{"formula": "Sr₄CaO₅", "sg": "No. 87", "xc": "DFT-r2SCAN", "unit-cell volume [Å³]": 330.1, "number of formula units Z": 2, "volume per atom [Å³]": 16.50}
{"formula": "Sc₂Al", "sg": "No. 194", "xc": "r2SCAN+D3", "unit-cell volume (Z = 2) [Å³]": 125.3}
{"formula": "CaMgCu2P2", "sg": "P-3m1", "xc": "DFT-r2SCAN", "unit-cell volume (Z = 1) [Å³]": 100.1, "volume per atom [Å³]": 16.68}
{"formula": "In7GaAs8", "sg": "Pmm2", "xc": "PET-OMAD-S (machine-learned potential)", "unit-cell volume [Å³]": 440.9, "number of formula units Z": 1}
{"formula": "Au4SrP2", "sg": "R-3m", "xc": "LAK", "unit-cell volume (hexagonal axes) [Å³]": 451.3, "number of atoms in the cell": 21, "volume per atom [Å³]": 21.49}
{"formula": "Sc3C", "sg": "R-3m", "xc": "DFT-r2SCAN", "unit-cell volume (hexagonal axes, 12 atoms) [Å³]": 239.9, "volume per atom [Å³]": 19.99}
{"formula": "La₃Si₂", "sg": "No. 127", "xc": "DFT-HSE06", "unit-cell volume (Z = 2) [Å³]": 281.8}
{"formula": "NaAl₂", "sg": "No. 227", "xc": "DFT-r2SCAN", "unit-cell volume (24 atoms) [Å³]": 493.0, "volume per atom [Å³]": 20.54}
{"formula": "KNaOsO₄", "sg": "No. 82", "xc": "DFT-PBEsol", "unit-cell volume (Z = 2) [Å³]": 271.4, "volume per atom [Å³]": 19.38}
{"formula": "Li₈In₄AlGaAs₂", "sg": "No. 12", "xc": "MACE-MPA-0 (machine-learned potential)", "unit-cell volume [Å³]": 574.3, "number of formula units Z": 2}
{"formula": "Hf₃TiS₆Se₂", "sg": "No. 8", "xc": "rev-vdW-DF2", "unit-cell volume [Å³]": 533.8, "number of formula units Z": 2}
{"formula": "InGaN₂", "sg": "No. 156", "xc": "PET-OMAD-S (machine-learned potential)", "unit-cell volume [Å³]": 107.5, "number of formula units Z": 2, "volume per atom [Å³]": 13.43}
{"formula": "Ag2PbO2", "sg": "C2/c", "xc": "CHGNet 0.3.0 (machine-learned potential)", "unit-cell volume [Å³]": 370.3, "number of atoms in the cell": 20, "volume per atom [Å³]": 18.52}
{"formula": "Heusler Pd2ZrAl", "sg": "Fm-3m", "xc": "DFT-HSE06", "unit-cell volume (Z = 4) [Å³]": 264.5, "volume per atom [Å³]": 16.53}
{"formula": "pyrochlore Bi2Sn2O7", "sg": "Fd-3m", "xc": "DFT (LDA)", "unit-cell volume [Å³]": 1175, "number of atoms in the cell": 88, "volume per atom [Å³]": 13.35}
{"formula": "Ti₆SiC₂", "sg": "No. 174", "xc": "PET-MAD-S 1.6 (machine-learned potential)", "unit-cell volume (9 atoms) [Å³]": 115.9}
{"formula": "HfNi4Pt", "sg": "F-43m", "xc": "DFT-r2SCAN", "unit-cell volume [Å³]": 301.7, "number of atoms in the cell": 24, "volume per atom [Å³]": 12.57}
{"formula": "CsNi₄Sb₂", "sg": "No. 166", "xc": "DFT-r2SCAN", "unit-cell volume (hexagonal axes) [Å³]": 432.2, "number of atoms in the cell": 21}
{"formula": "CaLaCu2Pb2", "sg": "P-3m1", "xc": "DFT-PBEsol", "unit-cell volume (Z = 1) [Å³]": 141.4}
{"formula": "NaLi₃C₂O₆", "sg": "No. 12", "xc": "DFT-PBE", "unit-cell volume [Å³]": 276.8, "number of atoms in the cell": 24}
{"formula": "SbB₃O₆", "sg": "No. 5", "xc": "HSEsol", "unit-cell volume (Z = 2) [Å³]": 217.4}
{"formula": "Pb₅MgSe₃Te₃", "sg": "No. 156", "xc": "DFT-r2SCAN", "unit-cell volume [Å³]": 366.5, "number of atoms in the cell": 12}
{"formula": "Cl₄O₃", "sg": "No. 2", "xc": "DFT-r2SCAN", "unit-cell volume (Z = 2) [Å³]": 315.6, "volume per atom [Å³]": 22.54}
{"formula": "Ti3Bi2Sb", "sg": "Cmcm", "xc": "MACE-MPA-0 (machine-learned potential)", "unit-cell volume (24 atoms) [Å³]": 518.2}
{"formula": "SnH3Br", "sg": "Cmc21", "xc": "PBEsol+D3(BJ)", "unit-cell volume [Å³]": 339.6, "number of atoms in the cell": 20}
{"formula": "ScGaO₃", "sg": "No. 148", "xc": "SevenNet-l3i5 (machine-learned potential)", "unit-cell volume (hexagonal axes, 30 atoms) [Å³]": 329.3}
{"formula": "MoAg", "sg": "No. 51", "xc": "EAM (force field)", "unit-cell volume [Å³]": 69.61, "number of atoms in the cell": 4}
{"formula": "AlGa2", "sg": "Fd-3m", "xc": "DFT-PBEsol", "unit-cell volume [Å³]": 431.5, "number of atoms in the cell": 24, "volume per atom [Å³]": 17.98}
{"formula": "MgBeHg2Te4", "sg": "P3m1", "xc": "r2SCAN0", "unit-cell volume (8 atoms) [Å³]": 249.8, "volume per atom [Å³]": 31.23}
{"formula": "Tl₂PtAs₂S₆", "sg": "No. 147", "xc": "r2SCAN+rVV10", "unit-cell volume [Å³]": 257.3, "number of formula units Z": 1}
{"formula": "SnPt₂S₆", "sg": "No. 162", "xc": "r2SCAN+rVV10", "unit-cell volume (9 atoms) [Å³]": 189.1}
{"formula": "Fe4Pd", "sg": "I4/mmm", "xc": "PET-OMat-S (machine-learned potential)", "unit-cell volume (10 atoms) [Å³]": 126.5}